Calculated properties

DFT-r2SCAN run on Ga3Al4P3As4 [R3m, rhombohedral] finished: hole mass (harmonic mean over directions) = 0.266 m_e
vdW-DF2 run on YHTeSe [Pm, monoclinic] finished: hole mass (harmonic mean over directions) = 0.402 m_e, highest zone-centre vibration of the computed cell = 2237 cm⁻¹, energy of mixing from YHSe2 and YHTe2 in the P21/m structure = 21.86 meV/atom
DFT-r2SCAN run on cristobalite-type GeO2 [P4_12_12, tetragonal] finished: hole mass (harmonic mean over directions) = 2.671 m_e
DFT (LDA) run on CsLiMgS2 [C2/m] finished: hole mass (harmonic mean over directions) = 1.356 m_e
r²SCAN+D3(BJ)+SOC run on Na5NpO6 [C2/m, monoclinic] (remark: doubtful) finished: hole mass (harmonic mean over directions) = 6.276 m_e
DFT-r2SCAN run on CdMg4S4Se [R3m] finished: hole mass (harmonic mean over directions) = 0.518 m_e
DFT-r2SCAN run on Hf4Pt4TlInSb2 [I-4, tetragonal] finished: hole mass (harmonic mean over directions) = 0.386 m_e
DFT (LDA) run on CaZn2O3 [P3m1] (remark: doubtful) finished: hole mass (harmonic mean over directions) = 1.167 m_e
rev-vdW-DF2 run on AuAlS2 [R-3m, rhombohedral] finished: hole mass (harmonic mean over directions) = 0.629 m_e, shear modulus (Hill average) = 29.86 GPa, Young's modulus (Hill average) = 80.00 GPa, elastic constant C11 = 114.9 GPa, elastic constant C12 = 36.75 GPa
GLLB-SC run on beta-Zn2V2O7 [C2/m, monoclinic], +3.6% [010]/[100] shear strain finished: hole mass (harmonic mean over directions) = 2.271 m_e
WC run on YTlSeTe [P-6m2, hexagonal] finished: hole mass (harmonic mean over directions) = 0.240 m_e
DFT (LDA) run on SrPtF6 [Fm-3m, cubic], +3% equibiaxial strain in (001) (remark: doubtful) finished: hole mass (harmonic mean over directions) = 6.668 m_e
DFT-HSE06 run on CsRbCu2SSe [Amm2, orthorhombic], m/n superlattice, m = 1, n = 1 finished: hole mass (harmonic mean over directions) = 0.686 m_e
DFT-r2SCAN run on Si3Ge3N8 [Cc, monoclinic] (remark: doubtful) finished: hole mass (harmonic mean over directions) = 1.402 m_e
PBEsol+D3(BJ) run on Na3NbSe2Te2 [Fmm2, orthorhombic] finished: hole mass (harmonic mean over directions) = 0.377 m_e
DFT-r2SCAN run on ZnAlSbS [R3m, rhombohedral] (remark: doubtful: the gap is so narrow that the bands may be inverted) finished: hole mass (harmonic mean over directions) = 0.226 m_e